Computed values

At the DFT (PBEsol) level, HgMnTe<sub>2</sub> (space group Cm) shows a cell volume V (8 atoms) of 253.9 Å³.

At the DFT (PBEsol) level, In<sub>3</sub>GaAlP<sub>5</sub> (space group Imm2) shows a cell volume V of 464.3 Å³, a number of formula units Z of 2 and a volume per atom of 23.22 Å³.

At the MACE-MPA-0 (machine-learned potential) level, SrCaNb2O6 (space group I-42m) shows a cell volume V of 261.7 Å³, a number of formula units Z of 2 and a volume per atom of 13.09 Å³.

According to DFT (PBE), NiAs-type MoN has a cell volume V of 40.31 Å³ and a number of atoms in the cell of 4.

At the DFT (PBEsol) level, Ag<sub>3</sub>AuC<sub>4</sub>N<sub>4</sub>S<sub>4</sub> (space group P1) shows a cell volume V of 284.5 Å³ and a number of formula units Z of 1.

According to DFT (PBEsol), ordered Cs<sub>0.75</sub>Rb<sub>0.25</sub>SnSb (space group Cm) has a cell volume V of 951.2 Å³ and a number of atoms in the cell of 24.

At the rev-vdW-DF2 level, PtS<sub>2</sub> (space group Pbca) shows a cell volume V (12 atoms) of 239.7 Å³.

At the DFT (PBE) level, Pd<sub>8</sub>PtAs (space group C2/m) shows a cell volume V (Z = 4) of 618.0 Å³.